DFT results

When MnP4 (P-1) is measured, the density is 4.07 g/cm³ (triclinic 6-layer (6L), 298 K, X-ray density). 6-MnP4 (P-1) was studied in r²SCAN, where its distance to the convex hull equals 0.0 meV per atom, its energy of cohesion equals 3.70 eV per atom and its mass density equals 4.10 g/cm³.
Within r²SCAN, Mg3Pr (Fm-3m) is found to have a ratio of absorption cross-section to particle volume for a small sphere suspended in water at wavelengths of 400 to 700 nm of 18 μm²/μm³ and a ratio of absorption cross-section to particle volume for a small sphere suspended in water at wavelengths of 700 to 1350 nm of 5.1 μm²/μm³.
TlIn4I5 (R-3m) was studied in r2SCAN+rVV10, where its ab-plane effective electron mass equals 0.29 m0 and its electron effective mass along [001] equals 0.30 m0.
When Sb2S3 (Pnma) at ambient pressure is measured, the band gap is 1.62 eV. antimony trisulfide (R-3c) (external pressure of 0.5 GPa) was studied in LDA, where its calculated energy gap equals 0.91 eV.
Within r²SCAN, calcium pyrovanadate (P-1) is found to have an atomic volume of 13.1 Å3/atom.
Within r2SCAN+U+rVV10, Br6CsNiRh (P312) is found to have a net magnetization of 0.22 μB/atom.
Within r2SCAN+SOC, Sb_Te (site 3 of 3) in a sheet of HfSe3Te3Zr2 (1 of 9 replaced) is found to have an average DOS within approximately ±0.4 eV of the Fermi level of 0.167 states/eV per atom.
Within HSE, interstitial Ca in Ca4P6O19 (P-1) (remark: further charges may be stable) is found to have an E(0/2+) - E_VBM of 4.54 eV and an E_CBM - E(0/2+) of 2.90 eV.